First-principles data

MnZr2Si2 (C2/m) was studied in r2SCAN meta-GGA, where its unit cell volume (Z = 4) equals 324.9 Å³ and its volume per atom equals 16.24 Å³.
PbAlNb6 (Pm-3) was studied in r2SCAN+SOC, where its unit cell volume equals 146.2 Å³ and its number of formula units Z equals 1.
CuNi2LiB2 (P6_2) was studied in r2SCAN meta-GGA, where its unit cell volume (18 atoms) equals 175.1 Å³.
Within DFT (PBEsol), Ag2CaGeS4 (I222) is found to have a unit cell volume (16 atoms) of 335.0 Å³.
Within MACE-MPA-0 (machine-learned potential), FeRuLa2Si4 (Amm2) is found to have a unit cell volume of 300.2 Å³ and a number of formula units Z of 2.
PbP2O6 (P2_1/c) was studied in r2SCAN meta-GGA, where its unit cell volume (72 atoms) equals 1023 Å³.
In2Ga2N3Sb (P3m1) was studied in r2SCAN+rVV10, where its unit cell volume equals 136.0 Å³, its number of atoms in the cell equals 8 and its volume per atom equals 17.00 Å³.
AlSiS3 (P-31m) was studied in r2SCAN+D4, where its unit cell volume equals 190.3 Å³, its number of formula units Z equals 2 and its volume per atom equals 19.03 Å³.
Ca2GaPN4 (I-4) was studied in r2SCAN meta-GGA, where its unit cell volume equals 198.1 Å³ and its number of formula units Z equals 2.
Within PET-OMat-S (machine-learned potential), ordered CdSn0.5Si0.5P2 (I-4) is found to have a unit cell volume (16 atoms) of 381.8 Å³.
Within PET-OMAD-S (machine-learned potential), In2PSb (R-3m) is found to have a unit cell volume (hexagonal axes) of 285.9 Å³ and a number of formula units Z of 3.
cubic ZrN was studied in optB88-vdW, where its unit cell volume (8 atoms) equals 97.04 Å³.
Rb2Se (Pnma) was studied in r2SCAN meta-GGA, where its unit cell volume equals 468.2 Å³ and its number of atoms in the cell equals 12.
CoVSi2 (P4/nmm) was studied in HISS, where its unit cell volume (Z = 2) equals 94.55 Å³ and its volume per atom equals 11.82 Å³.
Within DFT (PBEsol), CdUSr2O6 (Fm-3m) is found to have a unit cell volume of 613.1 Å³ and a number of atoms in the cell of 40.
MgI2 (R-3m) was studied in PBE+D3, where its unit cell volume (hexagonal axes, Z = 3) equals 313.7 Å³.